First-principles data

Q: What does DFT (r2SCAN) give for orthorhombic Nb2Ru3Sn (Cmmm)?
A: The states at the Fermi level per eV per atom of its element (Nb 4d) is 1.13, the states at the Fermi level per eV per atom of its element (Ru 4d) is 0.79, the states at the Fermi level per eV per atom of its element (Sn 5s) is 0.15 and the states at the Fermi level per eV per atom of its element (Sn 5p) is 0.14.

Task: estimate the r²SCAN with HSE06 band edges result for As on the P site (AsP) in rhombohedral Cu4P10Sn (R3m) (site 9b at 0.17 0.83 0.33, in the growth that favours it most).
Answer: formation energy with Fermi level in mid gap 0.05 eV

Q: What does DFT (r2SCAN) give for orthorhombic Al9Ba3Pd2 (Immm)?
A: The mean Bader basin volume (Ba) is 28.7 Å³, the mean Bader basin volume (Pd) is 33.3 Å³ and the mean Bader basin volume (Al) is 20.1 Å³.

Task: estimate the MS2 result for cubic LiLuNiPb (F-43m) (+0.5% biaxial strain in the (001) plane).
Answer: energy relative to the unstrained cell 0.265 meV/atom and mean in-plane stress, positive in tension 0.817 GPa

Task: estimate the r²SCAN+U+rVV10 result for monoclinic Br4CsInMn (P21/m).
Answer: field gradient Vzz (Cs) 2.24 ×10²¹ V/m², field gradient's asymmetry (Cs) 0.50, quadrupole coupling size (Cs) 0.186 MHz, highest NQR line (Cs) 0.039 MHz, field gradient Vzz (Mn) -1.70 ×10²¹ V/m² and field gradient's asymmetry (Mn) 0.73

Task: estimate the RPA+ on r²SCAN's orbitals result for a neutral I-site vacancy (VI) in rock salt rubidium iodide (neutral, unpaired electrons: 1) (remark: this method missed its lab check).
Answer: formation energy (against half a free I2 molecule) 4.14 eV

Task: estimate the GAM result for cubic BaCrNbO6Sr (F-43m) (spins alternating (111) planes).
Answer: largest spin moment on one atom 2.900 μB and energy relative to the ferromagnetic start -28.84 meV per Cr atom

Q: What does hybrid DFT (HSE06) give for F on the Se site (FSe) in monoclinic Cu2HfSe3 (C2/m) (site 4i at 0.42 0 0.65)?
A: The transition level above valence band (+1/0) is 1.21 eV and the transition level below conduction band (+1/0) is 0.06 eV.

Task: estimate the r²SCAN+rVV10 result for CsRb2KI4 (P2/m).
Answer: hole mass (along b) 2.2 m_e, hole mass (at 2° from [101]) 2.3 m_e and hole mass (at 2° from [10−1]) 3.0 m_e

Q: What does r²SCAN with HSE06 band edges give for C on the O site (CO) in triclinic Hg2P2O7·2H2O (P-1) (site 2i at 0.16 0.76 0.02)?
A: The transition level above valence band (+2/+1) is 1.69 eV, the transition level below conduction band (+2/+1) is 2.08 eV, the transition level above valence band (+1/0) is 1.76 eV, the transition level below conduction band (+1/0) is 2.02 eV, the transition level above valence band (0/-2) is 2.59 eV and the transition level below conduction band (0/-2) is 1.19 eV.

Q: What does DFT (r2SCAN) give for BaAg2TiF8 (P2/m)?
A: The mean Bader basin volume (Ag) is 20.8 Å³, the mean Bader basin volume (Ba) is 24.8 Å³, the mean Bader basin volume (Ti) is 6.5 Å³ and the mean Bader basin volume (F) is 14.3 Å³.

Q: What does DFT (r2SCAN) give for orthorhombic In2MnPd5 (Fmmm)?
A: The bulk modulus is 145 GPa.

Task: estimate the DFT (r2SCAN) result for cubic CoLiMnSb (F-43m).
Answer: shear modulus 62 GPa and Young's modulus 157 GPa

Task: estimate the DFT-PBEsol result for monoclinic PdSc5 (C2/m).
Answer: volume 21.5 Å³/atom

Q: What does r²SCAN+rVV10 give for amorphous As5Se86Te9 (remark: a learned potential made the glass)?
A: The density is 4.37 g/cm³.

Q: What does r²SCAN+U give for triclinic MnO5S (P-1)?
A: The energy above hull is 94 meV/atom and the density is 3.40 g/cm³.

Task: estimate the optB86b-vdW result for HfCu2 (P6/mmm).
Answer: lowest optical phonon at the zone centre (negative if imaginary) 114.1 cm⁻¹

Task: estimate the DFT (r2SCAN) result for La3Pd3In2Sn (Amm2).
Answer: absorption of a small sphere in water (400 to 700 nm) 17 μm²/μm³ and absorption of a small sphere in water (700 to 1350 nm) 5.0 μm²/μm³

Task: estimate the r²SCAN+rVV10 shifted to the HSE06 gap result for monoclinic BrCl3I2Rb6 (C2/m).
Answer: refractive index at long wavelengths 1.62, electronic permittivity 2.63, refractive index at 589 nm 1.65, birefringence at long wavelengths 0.005, birefringence at 589 nm 0.006 and Abbe number 35

Task: estimate the r²SCAN+rVV10 result for Ni2GaTe3 (P-3m1).
Answer: mean Bader charge (Ni) -0.07 e, mean Bader charge (Ga) 0.38 e and mean Bader charge (Te) -0.08 e

Q: What does r²SCAN+U+rVV10 give for monoclinic Mn(NH2SO3)2·4H2O (P21/c)?
A: The magnetisation is 0.24 T.

Task: estimate the r²SCAN+rVV10 and r²SCAN result for monoclinic Ag2GeHgSTe3 (Cm).
Answer: elastic constant (C46) -0.8 GPa

Task: estimate the BEEF-vdW result for SrCa3S4 (P4/mmm) (+0.75% uniaxial strain along [110]) (remark: without LO-TO splitting).
Answer: top optical phonon 282 cm-1

Task: estimate the DFT (r2SCAN) result for WOsBe (Ima2).
Answer: energy of formation -0.24 eV/atom

Task: estimate the DFT (r2SCAN) result for K4HClBr2 (P2/m) (remark: doubtful).
Answer: hole mass (harmonic mean over directions) 5.280 m_e

Q: What does DFT (r2SCAN) give for orthorhombic CoGePt2 (Fmmm)?
A: The field gradient Vzz (Co) is 1.05 ×10²¹ V/m², the quadrupole coupling size (Co) is 10.7 MHz, the highest NQR line (Co) is 2.26 MHz, the field gradient Vzz (Ge) is -5.06 ×10²¹ V/m² and the field gradient's asymmetry (Ge) is 0.64.

Q: What does DFT (r2SCAN) give for tetragonal BrCu2Te (I-42d)?
A: The energy of formation is -0.17 eV/atom.

Task: estimate the DFT (r2SCAN) result for Ba3Lu2UO9 (P-3m1).
Answer: distance to the next valence band 0.00 eV

Task: estimate the WC result for cubic GaHfLiPt (F-43m).
Answer: hole mass (harmonic mean over directions) 0.632 m_e

Task: estimate the r²SCAN+rVV10 result for RuIrNiAl3 (P4mm).
Answer: volume 12.7 Å³/atom

Task: estimate the DD-RSH-CAM result for interstitial F in WOF4 (I4).
Answer: transition level above valence band (0/-1) 5.43 eV and transition level below conduction band (0/-1) 3.61 eV

Q: What does r²SCAN+rVV10 with HSE06 band edges give for hexagonal Na3As(0001) on top of trigonal BaMg2As2(0001)?
A: The valence offset (film less substrate) is -0.299 eV and the conduction offset (film less substrate) is -1.16 eV.